DFT results

At the r²SCAN level, LaMg$_3$P$_3$ in P6$_3$/mmc shows an elastic constant (C11) of 127 GPa, an elastic constant (C12) of 46.0 GPa, an elastic constant (C13) of 31.4 GPa, an elastic constant (C33) of 113 GPa and an elastic constant (C44) of 36.6 GPa.
According to r2SCAN+U+rVV10, Cs$_2$NiO$_2$ in I4/mmm has an elastic constant (C11) of 36.5 GPa, an elastic constant (C12) of 23.3 GPa, an elastic constant (C13) of 22.1 GPa, an elastic constant (C33) of 59.5 GPa, an elastic constant (C44) of 7.7 GPa and an elastic constant (C66) of 21.3 GPa.
According to r²SCAN, W$_3$Mo$_8$ in C2/m has an elastic constant (C46) of -0.2 GPa.
At the r²SCAN level, Zr$_5$Ni$_4$Al in P4/m shows an elastic constant (C16) of -4.6 GPa.
At the r²SCAN level, Na$_2$TiO$_3$ in C2/c shows an elastic constant (C46) of -14.9 GPa.
According to r²SCAN, Fe$_2$Co$_{13}$ in P$\bar{1}$ has an elastic constant (C44) of 128 GPa, an elastic constant (C55) of 91.7 GPa, an elastic constant (C66) of 87.0 GPa, an elastic constant (C14) of 20.1 GPa, an elastic constant (C15) of 31.7 GPa and an elastic constant (C16) of -34.9 GPa.
According to r²SCAN, V2MoAl in Ama2 has an elastic constant (C44) of 97.6 GPa, an elastic constant (C55) of 63.3 GPa and an elastic constant (C66) of 65.7 GPa.
According to r2SCAN+U, Ti2WO6 in C2/m has an elastic constant (C11) of 402 GPa, an elastic constant (C12) of 180 GPa, an elastic constant (C13) of 179 GPa, an elastic constant (C22) of 437 GPa, an elastic constant (C23) of 159 GPa and an elastic constant (C33) of 288 GPa.
At the r²SCAN level, V$_2$PdN in Pmmn shows an elastic constant (C11) of 362 GPa, an elastic constant (C12) of 129 GPa, an elastic constant (C13) of 103 GPa, an elastic constant (C22) of 428 GPa, an elastic constant (C23) of 146 GPa and an elastic constant (C33) of 364 GPa.
According to r²SCAN, LiInF4 in Pbcn has an elastic constant (C44) of 28.1 GPa, an elastic constant (C55) of 66.0 GPa and an elastic constant (C66) of 39.4 GPa.
At the r²SCAN level, Ta$_3$AlN in Cmcm shows an elastic constant (C44) of 85.8 GPa, an elastic constant (C55) of 118 GPa and an elastic constant (C66) of 176 GPa.
According to r²SCAN, ThBC in P4$_1$22 has an elastic constant (C11) of 224 GPa, an elastic constant (C12) of 128 GPa, an elastic constant (C13) of 46.7 GPa, an elastic constant (C33) of 315 GPa, an elastic constant (C44) of 61.8 GPa and an elastic constant (C66) of 107 GPa.
At the r²SCAN level, Co$_4$AuSe$_8$ in F$\bar{4}$3m shows an elastic constant (C11) of 92.2 GPa, an elastic constant (C12) of 63.8 GPa and an elastic constant (C44) of 20.4 GPa.
According to r2SCAN+rVV10, C$_6$H$_6$CoN$_8$O$_4$ in C2/c has an elastic constant (C11) of 91.5 GPa, an elastic constant (C12) of 22.5 GPa, an elastic constant (C13) of 20.4 GPa, an elastic constant (C22) of 25.7 GPa, an elastic constant (C23) of 22.9 GPa and an elastic constant (C33) of 68.1 GPa.
According to r²SCAN, Cs$_2$CdCr$_4$O$_{14}$·2H$_2$O in P$\bar{1}$ has an elastic constant (C44) of 8.7 GPa, an elastic constant (C55) of 11.2 GPa, an elastic constant (C66) of 6.8 GPa, an elastic constant (C14) of 0.3 GPa, an elastic constant (C15) of 1.7 GPa and an elastic constant (C16) of -3.0 GPa.
At the r²SCAN level, MgCuAu14 in P4/mmm shows an elastic constant (C11) of 192 GPa, an elastic constant (C12) of 117 GPa, an elastic constant (C13) of 136 GPa, an elastic constant (C33) of 167 GPa, an elastic constant (C44) of 24.6 GPa and an elastic constant (C66) of 9.2 GPa.